Q: What does rigid-ion Morse (force field) give for Sn3SiO8 [Pmmm]?
A: The conventional cell volume is 132.7 Å³ and the number of formula units Z is 1.

Task: estimate the PBEsol result for TiMg [R-3m].
Answer: conventional cell volume (hexagonal axes) 111.4 Å³ and number of atoms in the cell 6

Task: estimate the r2SCAN+rVV10 result for SbGaTe3 [P21/m].
Answer: conventional cell volume 323.1 Å³ and number of atoms in the cell 10

Q: What does r2SCAN give for Sc3Mg3PdGe2 [P-62m]?
A: The conventional cell volume (Z = 1) is 172.9 Å³.

Task: estimate the r2SCAN result for Zn12V2TiHf [I4/mmm].
Answer: conventional cell volume 460.7 Å³, number of formula units Z 2 and volume per atom 14.40 Å³

Task: estimate the PBEsol result for Cu2Rh3Ba [P6/mmm].
Answer: conventional cell volume 101.0 Å³, number of atoms in the cell 6 and volume per atom 16.83 Å³

Task: estimate the r2SCAN result for Hf2CN4 [Immm].
Answer: conventional cell volume 205.8 Å³ and number of atoms in the cell 14

Q: What does r2SCAN give for marcasite-type osmium ditelluride?
A: The conventional cell volume (6 atoms) is 139.4 Å³ and the volume per atom is 23.24 Å³.

Task: estimate the r2SCAN result for FeLuB4 [Cmmm].
Answer: conventional cell volume 219.4 Å³, number of formula units Z 4 and volume per atom 9.140 Å³

Q: What does PBE give for Zr3HfSe8 [Pmmm]?
A: The conventional cell volume is 283.6 Å³ and the number of formula units Z is 1.

Q: What does PBEsol give for Co7W [Fm-3m]?
A: The conventional cell volume (32 atoms) is 347.9 Å³.

Task: estimate the r2SCAN+rVV10 result for KLa4Te5 [R-3m].
Answer: conventional cell volume (hexagonal axes, Z = 3) 1063 Å³

Q: What does PET-OMat-S (machine-learned potential) give for GaPd3Ag3Sb [R3m]?
A: The conventional cell volume (hexagonal axes) is 416.0 Å³, the number of formula units Z is 3 and the volume per atom is 17.34 Å³.

Task: estimate the PBEsol result for VTaTiC2 [R3m].
Answer: conventional cell volume (hexagonal axes, 15 atoms) 170.2 Å³ and volume per atom 11.34 Å³

Task: estimate the r2SCAN result for Ir2ThB3 [P6/mmm].
Answer: conventional cell volume 79.92 Å³ and number of formula units Z 1

Task: estimate the HSEsol result for SnBa3S5 [I4/mcm].
Answer: conventional cell volume 995.4 Å³ and number of formula units Z 4

Task: estimate the r2SCAN result for CdMg4S5 [I-4m2].
Answer: conventional cell volume 464.0 Å³ and number of formula units Z 2

Q: What does PBE give for A15 GaMo3?
A: The conventional cell volume is 122.5 Å³ and the number of atoms in the cell is 8.

Q: What does LDA give for Al4SrBaO8 [P1]?
A: The conventional cell volume is 193.1 Å³ and the number of formula units Z is 1.

Task: estimate the MS2 result for hcp scandium.
Answer: conventional cell volume (2 atoms) 49.62 Å³ and volume per atom 24.81 Å³

Task: estimate the r2SCAN+D3(BJ)-ATM result for C10H6Br2AgI4N2 [P-1].
Answer: conventional cell volume (25 atoms) 461.4 Å³

Task: estimate the HSE12 result for AlGa4N4As [I-4m2].
Answer: conventional cell volume 257.8 Å³, number of formula units Z 2 and volume per atom 12.89 Å³

Q: What does HSE06 give for ZnAg2Ba2O2S2 [I4/mmm]?
A: The conventional cell volume is 341.8 Å³ and the number of atoms in the cell is 18.

Task: estimate the r2SCAN result for InCuAg2 [I-4m2].
Answer: conventional cell volume 135.1 Å³, number of formula units Z 2 and volume per atom 16.89 Å³